Simulation summary

r²SCAN+rVV10 gives the (10-1) surface of Sr5CaSe6 (C2/m) (ending in Sr5CaSe6 over Sr5CaSe6) a scalar surface stress ½ Tr f (positive if tensile) of 0.8 N/m.

DFT (r2SCAN) gives GeOSc(001) surface (P4/nmm) (terminated by half a plane of Ge over Sc) a scalar surface stress ½ Tr f (positive if tensile) of -1.0 N/m.

r²SCAN+U predicts that the (110) surface plane of Mn2TiO4 (manganese orthotitanate) (P4322) (terminated by half a plane of Mn over O) has a scalar surface stress ½ Tr f (positive if tensile) of 0.3 N/m.

DFT (r2SCAN) gives HfPTi(10-10) surface (P-62m) (terminated by Hf over P) a scalar surface stress ½ Tr f (positive if tensile) of 1.7 N/m.

r²SCAN+rVV10 gives wurtzite magnesium telluride(11-20) surface (terminated by MgTe over MgTe) a scalar surface stress ½ Tr f (positive if tensile) of 0.3 N/m.

DFT (r2SCAN) predicts that Ir2Ru(01-11) surface (P-3m1) (terminated by Ir2Ru over Ir2Ru) has a scalar surface stress ½ Tr f (positive if tensile) of 4.0 N/m.

r²SCAN+rVV10 gives the (121) surface of C4H14MnN8O6 (P-1) (ending in O over H) a scalar surface stress ½ Tr f (positive if tensile) of 0.5 N/m.

DFT (r2SCAN) gives the (100) surface plane of Nb (columbium) (Im-3m) (terminated by Nb over Nb) a scalar surface stress ½ Tr f (positive if tensile) of 0.9 N/m.

DFT (r2SCAN) predicts that As2Cu5O10(110) surface (P-1) (terminated by CuO over O) has a scalar surface stress ½ Tr f (positive if tensile) of 0.0 N/m.

DFT (r2SCAN) gives the (111) surface of L12 NiPt3 (Pm-3m) (ending in NiPt3 over NiPt3) a scalar surface stress ½ Tr f (positive if tensile) of 3.6 N/m.

DFT (r2SCAN) predicts that the (001) surface of Sr2ZrTaO6 (C2/m) (ending in half a plane of Zr over O) has a scalar surface stress ½ Tr f (positive if tensile) of 0.4 N/m.

DFT (r2SCAN) gives the (0001) surface of beta-Nb2C (P-31m) (ending in half a plane of C over 3 Nb) a scalar surface stress ½ Tr f (positive if tensile) of 1.7 N/m.

r²SCAN+rVV10 gives Au2BaSiTe4(010) surface (I222) (terminated by 2 Te over BaAu2Si) a scalar surface stress ½ Tr f (positive if tensile) of 0.6 N/m.

DFT (r2SCAN) predicts that the (101) surface plane of SrFe2As2 (strontium iron arsenide) (I4/mmm) (terminated by As over Fe) has a scalar surface stress ½ Tr f (positive if tensile) of 0.1 N/m.

DFT (r2SCAN) gives CaNi2P2(001) surface (I4/mmm) (terminated by half a plane of Ca over P) a scalar surface stress ½ Tr f (positive if tensile) of 1.6 N/m.

DFT (r2SCAN) predicts that BBa2Ga2Ir2(20-1) surface (C2/m) (terminated by Ga over Ir) has a scalar surface stress ½ Tr f (positive if tensile) of 0.5 N/m.

r²SCAN+rVV10 predicts that the (001) surface of BaSb2 (P21/m) (ending in Sb over Ba) has a scalar surface stress ½ Tr f (positive if tensile) of -1.8 N/m.

DFT (r2SCAN) predicts that Ba4In6O13(100) surface (Iba2) (terminated by half a plane of O over O) has a scalar surface stress ½ Tr f (positive if tensile) of 0.5 N/m.

DFT (r2SCAN) gives Na2O4Pd3(001) surface (Immm) (terminated by Na over 2 O) (remark: The ionisation energy lies outside the usual range, so it may be wrong) a scalar surface stress ½ Tr f (positive if tensile) of 0.0 N/m.

DFT (r2SCAN) predicts that CuMnO3SSr2(001) surface (P4/nmm) (terminated by O over Sr) has a scalar surface stress ½ Tr f (positive if tensile) of 1.4 N/m.

DFT (r2SCAN) predicts that Mo3Si4U2(100) surface (P21/c) (terminated by Si over U) has a scalar surface stress ½ Tr f (positive if tensile) of 2.7 N/m.

DFT (r2SCAN) predicts that AgCr4InSe8(110) surface (F-43m) (terminated by Cr over 2 Se) has a scalar surface stress ½ Tr f (positive if tensile) of -0.2 N/m.

DFT (r2SCAN) gives the (11-20) surface of 4H-ZnS (P63mc) (ending in ZnS over ZnS) a scalar surface stress ½ Tr f (positive if tensile) of 0.1 N/m.

DFT (r2SCAN) gives the (001) surface of BaP8 (P-1) (ending in P over P and BaP) a scalar surface stress ½ Tr f (positive if tensile) of 0.8 N/m.

r²SCAN+rVV10 predicts that Ge3SbSe6(10-1) surface (P21/m) (terminated by Se over Ge) has a scalar surface stress ½ Tr f (positive if tensile) of 0.7 N/m.

DFT (r2SCAN) predicts that CoGa5Y(100) surface (P4/mmm) (terminated by half a plane of Ga over YCoGa2) has a scalar surface stress ½ Tr f (positive if tensile) of 1.7 N/m.

DFT (r2SCAN) gives the (011) surface of Sc5As2Se (Pnma) (ending in As over Sc) a scalar surface stress ½ Tr f (positive if tensile) of 1.4 N/m.

DFT (r2SCAN) gives CoFe7(001) surface (C2/m) (terminated by half a plane of Fe over Fe, Fe, Fe and Co) a scalar surface stress ½ Tr f (positive if tensile) of 2.8 N/m.

DFT (r2SCAN) predicts that the (010) surface of Ca2BiVO6 (Cmc21) (ending in half a plane of O over VO) has a scalar surface stress ½ Tr f (positive if tensile) of 0.5 N/m.

DFT (r2SCAN) gives SnYZn(10-10) surface (P63/mmc) (terminated by 0.5 Y (out of 2 Y) over Zn (out of ZnSn), Sn (out of ZnSn), 1.5 Y (out of 2 Y) and ZnSn) a scalar surface stress ½ Tr f (positive if tensile) of 0.9 N/m.

DFT (r2SCAN) predicts that fcc indium metal(110) surface (terminated by In over In) has a scalar surface stress ½ Tr f (positive if tensile) of 0.5 N/m.

r²SCAN+rVV10 gives Ba2Se4V(10-1) surface (P21/m) (terminated by Ba over Se) a scalar surface stress ½ Tr f (positive if tensile) of 0.2 N/m.